DFT results

With r2SCAN, we obtain for TiNiIr (space group P6₃/mmc) a Ni quadrupolar coupling constant CQ (absolute value) of 11.7 MHz and a position of the highest-frequency peak in the nickel NQR spectrum of 5.85 MHz.
With r²SCAN+U, we obtain for K₃Cr₃TiO₈ (space group R-3m) a Cr quadrupolar coupling constant CQ (absolute value) of 5.31 MHz, a position of the highest-frequency peak in the chromium NQR spectrum of 2.74 MHz, a zz component of the Ti electric-field-gradient tensor in its principal axis system of 3.46 ×10²¹ V/m², a (Vxx − Vyy)/Vzz at the Ti site of 0.00, a Ti quadrupolar coupling constant CQ (absolute value) of 20.7 MHz and a position of the highest-frequency peak in the titanium NQR spectrum of 4.43 MHz.
With r2SCAN, we obtain for Sr2Mg3Cu2 (space group C2/m) a Cu quadrupolar coupling constant CQ (absolute value) of 15.1 MHz and a position of the highest-frequency peak in the copper NQR spectrum of 7.96 MHz.
With r2SCAN, we obtain for Sc₃PdAuIn₃ (space group P-6) a Pd quadrupolar coupling constant CQ (absolute value) of 128 MHz, a position of the highest-frequency peak in the palladium NQR spectrum of 38.5 MHz, a zz component of the In electric-field-gradient tensor in its principal axis system of -9.84 ×10²¹ V/m², a (Vxx − Vyy)/Vzz at the In site of 0.32, an In quadrupolar coupling constant CQ (absolute value) of 184 MHz and a position of the highest-frequency peak in the indium NQR spectrum of 30.4 MHz.
Calculations on KNiOs2O8 (space group C2/m) with r²SCAN+U yield a Ni quadrupolar coupling constant CQ (absolute value) of 30.8 MHz and a position of the highest-frequency peak in the nickel NQR spectrum of 15.4 MHz.
Calculations on Zr₄NiAu (space group P4/mcc) with r2SCAN yield a Ni quadrupolar coupling constant CQ (absolute value) of 8.52 MHz and a position of the highest-frequency peak in the nickel NQR spectrum of 4.26 MHz.
With r2SCAN, we obtain for TaRuPd₂ (space group P4/mmm) a Ru quadrupolar coupling constant CQ (absolute value) of 57.5 MHz, a position of the highest-frequency peak in the ruthenium NQR spectrum of 17.3 MHz, a zz component of the Pd electric-field-gradient tensor in its principal axis system of -4.17 ×10²¹ V/m², a (Vxx − Vyy)/Vzz at the Pd site of 0.36, a Pd quadrupolar coupling constant CQ (absolute value) of 66.5 MHz and a position of the highest-frequency peak in the palladium NQR spectrum of 19.5 MHz.
Calculations on K₂(N₃)Br (space group P4/mbm) with r2SCAN yield a Br quadrupolar coupling constant CQ (absolute value) of 5.52 MHz and a position of the highest-frequency peak in the bromine NQR spectrum of 2.82 MHz.
With r²SCAN+rVV10, we obtain for Ag₂GeSbTe₄ (space group P2/m) a Sb quadrupolar coupling constant CQ (absolute value) of 15.4 MHz and a position of the highest-frequency peak in the antimony NQR spectrum of 4.25 MHz.
Calculations on Ti₂FeNiIr₂In₂ (space group P-4m2) with r2SCAN yield an In quadrupolar coupling constant CQ (absolute value) of 34.0 MHz and a position of the highest-frequency peak in the indium NQR spectrum of 5.25 MHz.
Calculations on YTiSbO₆ (space group P312) with r2SCAN yield an O quadrupolar coupling constant CQ (absolute value) of 3.93 MHz and a position of the highest-frequency peak in the oxygen NQR spectrum of 1.12 MHz.
Calculations on Ag₆ZnAl₂ (space group C2/c) with r2SCAN yield an Al quadrupolar coupling constant CQ (absolute value) of 1.58 MHz and a position of the highest-frequency peak in the aluminum NQR spectrum of 0.468 MHz.
Calculations on TiCuSiAs (space group P4/nmm) with r2SCAN yield an As quadrupolar coupling constant CQ (absolute value) of 88.4 MHz and a position of the highest-frequency peak in the arsenic NQR spectrum of 44.2 MHz.
Calculations on CaCu₄Sn₂ (space group I4/mcm) with r2SCAN yield a Cu quadrupolar coupling constant CQ (absolute value) of 11.3 MHz, a position of the highest-frequency peak in the copper NQR spectrum of 5.80 MHz, a zz component of the Sn electric-field-gradient tensor in its principal axis system of -8.44 ×10²¹ V/m² and a (Vxx − Vyy)/Vzz at the Sn site of 0.56.
Calculations on Ba₂Mn(OH)₆ (space group P2₁/c) with r²SCAN+U yield a Mn quadrupolar coupling constant CQ (absolute value) of 44.7 MHz and a position of the highest-frequency peak in the manganese NQR spectrum of 13.0 MHz.
With r²SCAN+U, we obtain for Rb2MoCl2F4 (space group C2/m) a Mo quadrupolar coupling constant CQ (absolute value) of 3.08 MHz, a position of the highest-frequency peak in the molybdenum NQR spectrum of 0.832 MHz, a zz component of the Cl electric-field-gradient tensor in its principal axis system of 12.0 ×10²¹ V/m², a (Vxx − Vyy)/Vzz at the Cl site of 0.04, a Cl quadrupolar coupling constant CQ (absolute value) of 23.8 MHz and a position of the highest-frequency peak in the chlorine NQR spectrum of 11.9 MHz.
With r²SCAN+rVV10, we obtain for C14H6CoKN2O8 (space group I41/a) a Co quadrupolar coupling constant CQ (absolute value) of 92.9 MHz, a position of the highest-frequency peak in the cobalt NQR spectrum of 19.9 MHz, a zz component of the N electric-field-gradient tensor in its principal axis system of -5.05 ×10²¹ V/m², a (Vxx − Vyy)/Vzz at the N site of 0.22, a N quadrupolar coupling constant CQ (absolute value) of 2.50 MHz and a position of the highest-frequency peak in the nitrogen NQR spectrum of 2.01 MHz.
With r2SCAN, we obtain for CuMgF₆ (space group P312) a Mg quadrupolar coupling constant CQ (absolute value) of 4.16 MHz, a position of the highest-frequency peak in the magnesium NQR spectrum of 1.25 MHz, a zz component of the F electric-field-gradient tensor in its principal axis system of 27.4 ×10²¹ V/m² and a (Vxx − Vyy)/Vzz at the F site of 0.13.
Calculations on GaAsSeS₃ (space group P1) with r²SCAN+rVV10 yield an As quadrupolar coupling constant CQ (absolute value) of 10.9 MHz, a position of the highest-frequency peak in the arsenic NQR spectrum of 5.57 MHz, a zz component of the Se electric-field-gradient tensor in its principal axis system of 47.0 ×10²¹ V/m² and a (Vxx − Vyy)/Vzz at the Se site of 0.88.
With r²SCAN+rVV10, we obtain for C12H14Cl2N2O2 (space group C2/c) a N quadrupolar coupling constant CQ (absolute value) of 3.27 MHz, a position of the highest-frequency peak in the nitrogen NQR spectrum of 2.80 MHz, a zz component of the Cl electric-field-gradient tensor in its principal axis system of 36.3 ×10²¹ V/m², a (Vxx − Vyy)/Vzz at the Cl site of 0.02, a Cl quadrupolar coupling constant CQ (absolute value) of 71.7 MHz and a position of the highest-frequency peak in the chlorine NQR spectrum of 35.9 MHz.
With r2SCAN, we obtain for Ca₃PtAl₃Ge₂ (space group P-62m) an Al quadrupolar coupling constant CQ (absolute value) of 7.31 MHz, a position of the highest-frequency peak in the aluminum NQR spectrum of 2.10 MHz, a zz component of the Ge electric-field-gradient tensor in its principal axis system of -14.4 ×10²¹ V/m², a (Vxx − Vyy)/Vzz at the Ge site of 0.00, a Ge quadrupolar coupling constant CQ (absolute value) of 68.5 MHz and a position of the highest-frequency peak in the germanium NQR spectrum of 11.4 MHz.
With r²SCAN+rVV10, we obtain for Cs₂KCd₂Br₇ (space group I4/mmm) a K quadrupolar coupling constant CQ (absolute value) of 0.254 MHz, a position of the highest-frequency peak in the potassium NQR spectrum of 0.127 MHz, a zz component of the Cd electric-field-gradient tensor in its principal axis system of -2.55 ×10²¹ V/m² and a (Vxx − Vyy)/Vzz at the Cd site of 0.00.
With r2SCAN, we obtain for SrMgSn (space group P4/nmm) a Mg quadrupolar coupling constant CQ (absolute value) of 1.12 MHz, a position of the highest-frequency peak in the magnesium NQR spectrum of 0.336 MHz, a zz component of the Sn electric-field-gradient tensor in its principal axis system of 5.17 ×10²¹ V/m² and a (Vxx − Vyy)/Vzz at the Sn site of 0.00.
Calculations on Ag₃Br₂Cl₂ (space group P-1) with r²SCAN+rVV10 yield a Cl quadrupolar coupling constant CQ (absolute value) of 21.3 MHz and a position of the highest-frequency peak in the chlorine NQR spectrum of 10.7 MHz.
Calculations on ScNb₂B₄ (space group Immm) with r2SCAN yield a Nb quadrupolar coupling constant CQ (absolute value) of 41.4 MHz and a position of the highest-frequency peak in the niobium NQR spectrum of 6.77 MHz.
Calculations on CaNi₃ZnAl (space group P2/m) with r2SCAN yield a Zn quadrupolar coupling constant CQ (absolute value) of 19.4 MHz, a position of the highest-frequency peak in the zinc NQR spectrum of 5.64 MHz, a zz component of the Al electric-field-gradient tensor in its principal axis system of 3.21 ×10²¹ V/m², a (Vxx − Vyy)/Vzz at the Al site of 0.02, an Al quadrupolar coupling constant CQ (absolute value) of 11.4 MHz and a position of the highest-frequency peak in the aluminum NQR spectrum of 3.42 MHz.
With r2SCAN, we obtain for RhGaAl₄ (space group I4₁/amd) an Al quadrupolar coupling constant CQ (absolute value) of 7.46 MHz and a position of the highest-frequency peak in the aluminum NQR spectrum of 2.04 MHz.
With r²SCAN+rVV10, we obtain for La₃MgGaSe₇ (space group P6₃) a Mg quadrupolar coupling constant CQ (absolute value) of 0.182 MHz, a position of the highest-frequency peak in the magnesium NQR spectrum of 0.055 MHz, a zz component of the Ga electric-field-gradient tensor in its principal axis system of 0.088 ×10²¹ V/m², a (Vxx − Vyy)/Vzz at the Ga site of 0.00, a Ga quadrupolar coupling constant CQ (absolute value) of 0.363 MHz and a position of the highest-frequency peak in the gallium NQR spectrum of 0.182 MHz.
With r²SCAN+U, we obtain for Sr₂TaMoO₆ (space group I4/m) a Ta quadrupolar coupling constant CQ (absolute value) of 115 MHz, a position of the highest-frequency peak in the tantalum NQR spectrum of 24.7 MHz, a zz component of the Mo electric-field-gradient tensor in its principal axis system of 0.21 ×10²¹ V/m², a (Vxx − Vyy)/Vzz at the Mo site of 0.00, a Mo quadrupolar coupling constant CQ (absolute value) of 0.111 MHz and a position of the highest-frequency peak in the molybdenum NQR spectrum of 0.033 MHz.
With r2SCAN, we obtain for MgPd₂Pt₄ (space group C2/m) a Pd quadrupolar coupling constant CQ (absolute value) of 41.5 MHz and a position of the highest-frequency peak in the palladium NQR spectrum of 12.4 MHz.
With r2SCAN, we obtain for LuCo₆Ge₆ (space group P6/mmm) a Co quadrupolar coupling constant CQ (absolute value) of 20.2 MHz and a position of the highest-frequency peak in the cobalt NQR spectrum of 4.27 MHz.
With r2SCAN, we obtain for MnPdPtIn (space group I-4m2) a Pd quadrupolar coupling constant CQ (absolute value) of 33.7 MHz, a position of the highest-frequency peak in the palladium NQR spectrum of 9.94 MHz, a zz component of the In electric-field-gradient tensor in its principal axis system of 0.47 ×10²¹ V/m², a (Vxx − Vyy)/Vzz at the In site of 0.00, an In quadrupolar coupling constant CQ (absolute value) of 8.83 MHz and a position of the highest-frequency peak in the indium NQR spectrum of 1.47 MHz.